Computed values

With r2SCAN meta-GGA, we obtain for Zr₂Ni₉Ge (space group P4/mmm) an E_above_hull of 32 meV/atom, a cohesive energy (E_coh) of 5.11 eV per atom, an electronic density of states at the Fermi level N(E_F) of 0.16 per eV per atom, an unrenormalized Sommerfeld coefficient γ_0 of 4.6 mJ/(mol K²) and a ρ_calc of 8.87 g/cm3.
Calculations on Sc6CoNi5 (space group Cmmm) with r2SCAN meta-GGA yield an E_above_hull of 6 meV/atom, a cohesive energy (E_coh) of 4.78 eV per atom, an electronic density of states at the Fermi level N(E_F) of 0.52 per eV per atom, an unrenormalized Sommerfeld coefficient γ_0 of 14.5 mJ/(mol K²) and a ρ_calc of 5.51 g/cm3.
With r2SCAN meta-GGA, we obtain for KLiTiF6 (space group P312) a heat capacity C_v at 50 K of 45.9 J/(mol K), a heat capacity C_v at 100 K of 97.2 J/(mol K), a heat capacity C_v at 200 K of 157.5 J/(mol K), a heat capacity C_v at 298 K of 186.3 J/(mol K), a heat capacity C_v at 600 K of 213.3 J/(mol K) and a heat capacity C_v at 1000 K of 220.5 J/(mol K).
Calculations on NiCu₅Pd₃ (space group Imm2) with PBEsol+DMFT yield a Sommerfeld parameter γ of 13.653 mJ/(mol K²).
Calculations on Y₂Au₂Sn (space group P4/mbm) with r2SCAN meta-GGA yield an E_above_hull of 40 meV/atom, a cohesive energy (E_coh) of 4.59 eV per atom, an electronic density of states at the Fermi level N(E_F) of 0.36 per eV per atom, an unrenormalized Sommerfeld coefficient γ_0 of 4.20 mJ/(mol K²), a ρ_calc of 9.78 g/cm3 and a formation energy with SOC of -0.944 eV per atom.
With PBEsol+DMFT, we obtain for HfZrTiN3 (space group P-3m1) a Sommerfeld parameter γ of 5.274 mJ/(mol K²).
Calculations on SrMg₁₄VO₁₆ (space group Pmmm) with r2SCAN+U yield a heat capacity C_v at 50 K of 32 J/(mol K), a heat capacity C_v at 100 K of 182 J/(mol K), a heat capacity C_v at 200 K of 474 J/(mol K), a heat capacity C_v at 298 K of 614 J/(mol K), a heat capacity C_v at 600 K of 746 J/(mol K) and a heat capacity C_v at 1000 K of 778 J/(mol K).
With PBEsol+DMFT, we obtain for CuNi₂Si (space group I4/mcm) (keeping the PtNi₂Si lattice) a Sommerfeld parameter γ of 5.952 mJ/(mol K²).
Calculations on TiAg₂In (space group P2/m) (keeping the ZrAg₂In lattice) with PBEsol+DMFT yield a Sommerfeld parameter γ of 10.004 mJ/(mol K²).
With r2SCAN, harmonic, we obtain for K₂BaO₂ (space group P3̄m1) an upper-to-lower edge frequency ratio of the lowest phonon band gap (r2SCAN, 1 if no gap) of 1, a r2SCAN ZPE of 31.1 meV/atom and a harmonic vibrational entropy at 298 K from r2SCAN of 177.5 J/(mol K).
With r2SCAN meta-GGA, we obtain for Sr₃Ca₁₂Al (space group P4/mmm) an E_above_hull of 50 meV/atom, a cohesive energy (E_coh) of 2.12 eV per atom, an electronic density of states at the Fermi level N(E_F) of 0.92 per eV per atom, an unrenormalized Sommerfeld coefficient γ_0 of 34.7 mJ/(mol K²) and a ρ_calc of 1.89 g/cm3.
With r2SCAN meta-GGA, we obtain for Ta₂NbSi₆ (space group C222) an E_above_hull of 0.0 meV/atom, a cohesive energy (E_coh) of 6.08 eV per atom, an electronic density of states at the Fermi level N(E_F) of 0.32 per eV per atom, an unrenormalized Sommerfeld coefficient γ_0 of 6.84 mJ/(mol K²), a ρ_calc of 7.96 g/cm3 and a formation energy with SOC of -0.484 eV per atom.